When Zr3TiSe2Te6 in P2/m is calculated with rev-vdW-DF2, the cell volume V is 336.6 Å³ and the number of atoms in the cell is 12.
When MnFe3SiSe2Cl2 in P3m1 is calculated with DFT (r2SCAN), the cell volume V is 182.4 Å³ and the number of formula units Z is 1.
We ran PBE+U on Ba3RuCrO7 in I4mm and found that its cell volume V (Z = 2) is 349.0 Å³.
We ran rVV10 on V2SnPt2S10 in Cm and found that its cell volume V (30 atoms) is 593.7 Å³.
We ran MACE-MPA-0 (machine-learned potential) on B2 PdMn in Pm-3m (remark: not the ground state) and found that its cell volume V (2 atoms) is 30.39 Å³.
When La2YF3At6 in Cm is calculated with DFT (LDA), the cell volume V (Z = 2) is 725.9 Å³.
We ran DFT (r2SCAN) on Li3CuNb4O12 in P1 and found that its cell volume V (20 atoms) is 214.6 Å³.
We ran DFT (r2SCAN) on cubic Laves phase PrPt2 and found that its cell volume V (Z = 8) is 472.6 Å³.
When C15 ZrMo2 in Fd-3m is calculated with DFT (PBEsol), the cell volume V (Z = 8) is 426.7 Å³.
When Ni3GaB in R-3m is calculated with DFT (PBEsol), the cell volume V (hexagonal axes) is 160.9 Å³ and the number of formula units Z is 3.
We ran MS-B86bl on HfNbN2 in Pmma and found that its cell volume V (Z = 2) is 88.55 Å³.
When Y12AlSn3 in P4/mmm is calculated with DFT (PBEsol), the cell volume V (16 atoms) is 426.4 Å³ and the volume per atom is 26.65 Å³.
When Y3SbS2 in Immm is calculated with hybrid DFT (HSE06), the cell volume V (Z = 2) is 285.8 Å³.
When Hf2ZrCrN4 in Pmmm is calculated with HISS, the cell volume V (Z = 1) is 88.99 Å³ and the volume per atom is 11.12 Å³.
When WAuNi2 in I-4m2 is calculated with MACE-MPA-0 (machine-learned potential), the cell volume V (8 atoms) is 109.5 Å³.
We ran DFT (r2SCAN) on BaLu2Si3O10 in P2_1/m and found that its cell volume V is 422.7 Å³ and its number of atoms in the cell is 32.